Simulation summary

- ordered AgGaS0.5Te1.5 (C2): GGA-PBEsol unit-cell volume 437.1 Å³, number of atoms in the cell 16
- In2MoO6 (P321): r²SCAN unit cell volume (Z = 3) 329.7 Å³, volume per atom 12.21 Å³
- CO2 (Ibam): GGA-PBEsol volume of the conventional unit cell 281.9 Å³, number of atoms in the cell 36
- Zn3S2Te (P3m1): Stillinger-Weber (force field) cell volume V 137.3 Å³, number of formula units Z 1
- BaAg2P2 (I4/mmm): r²SCAN unit cell volume 213.8 Å³, number of atoms in the cell 10
- MgYNi2Si2 (P-3m1): GGA-PBEsol conventional cell volume 91.92 Å³, number of atoms in the cell 6
- TiNbC2 (R-3m): GGA-PBEsol conventional cell volume (hexagonal axes) 125.6 Å³, number of atoms in the cell 12
- Rh4Ge5 (P-4c2): r²SCAN conventional cell volume (Z = 4) 576.0 Å³, volume per atom 16.00 Å³